Simulation summary

Task: estimate the r2SCAN+rVV10 result for Bi2NpO6Cl (P-3m1).
Answer: net spin moment 0.00 μB/atom

Task: estimate the r2SCAN+rVV10 result for Ba3AlS4I (Ima2).
Answer: net spin moment 0.00 μB/atom

Task: estimate the r²SCAN result for Li2CaTiO4 (P3121).
Answer: net spin moment 0.00 μB/atom

Q: What does PBE give for BaBeAsH (P3m1)?
A: The net spin moment is 0.00 μB/atom.

Q: What does r²SCAN give for ordered Cs0.5Na0.5H (P3121)?
A: The net spin moment is 0.00 μB/atom.

Q: What does r²SCAN give for Mn3Ni6Ge4 (P6/mmm)?
A: The net spin moment is 0.43 μB/atom.

Q: What does r2SCAN+U+rVV10 give for VTcCl6 (P2/m)?
A: The net spin moment is 0.00 μB/atom.

Task: estimate the r²SCAN result for NbBeB4 (Cmmm).
Answer: net spin moment 0.00 μB/atom

Q: What does r2SCAN+rVV10 give for ScICl4 (C2/c)?
A: The net spin moment is 0.00 μB/atom.

Q: What does HSE06 give for NaBO2 (sodium metaborate) (Cmc21)?
A: The net spin moment is 0.00 μB/atom.

Task: estimate the PBE result for BiPd2O4 (P42/mmc).
Answer: net spin moment 0.00 μB/atom

Q: What does revTPSS give for FePO4 (iron phosphate) (Cmcm)?
A: The net spin moment is 0.83 μB/atom.

Task: estimate the r2SCAN+rVV10 result for RbLiHfSe3 (Cmcm).
Answer: net spin moment 0.00 μB/atom

Q: What does r²SCAN give for LaAl(BO3)2 (R-3)?
A: The net spin moment is 0.00 μB/atom.

Q: What does r2SCAN+rVV10 give for SnTaO2F3 (P-1)?
A: The net spin moment is 0.00 μB/atom.

Q: What does r2SCAN+rVV10 give for (C2H8N)2(Br2)Br2 (P-1)?
A: The net spin moment is 0.00 μB/atom.

Q: What does r2SCAN+rVV10 give for EuICl (Pnma)?
A: The net spin moment is 2.33 μB/atom.

Q: What does rev-vdW-DF2 give for SrHBr (strontium hydride bromide) (P4/nmm)?
A: The net spin moment is 0.00 μB/atom.

Task: estimate the r²SCAN result for Mg2B3C (P-6m2).
Answer: net spin moment 0.00 μB/atom

Task: estimate the LDA result for MnB2 (manganese diboride) (P6/mmm) (at 5 gigapascals).
Answer: net spin moment 0.00 μB/atom
In experiments on MnB2 (AlB2 type, P6/mmm) at ambient pressure, the saturation moment per atom is 0.0833 μB (bulk magnetic measurements).

Q: What does r²SCAN give for Lu2Y2AgAu3 (P-4m2)?
A: The net spin moment is 0.00 μB/atom.

Q: What does HSE06 give for Mn2SiO4 (manganese orthosilicate) (Fddd)?
A: The net spin moment is 0.00 μB/atom.

Task: estimate the r²SCAN result for Sm2Pt2Cd (P4/mbm) (remark: 4f moments left out).
Answer: net spin moment 0.00 μB/atom

Q: What does r2SCAN+rVV10 give for Pb2AlCl7 (Pmn21)?
A: The net spin moment is 0.00 μB/atom.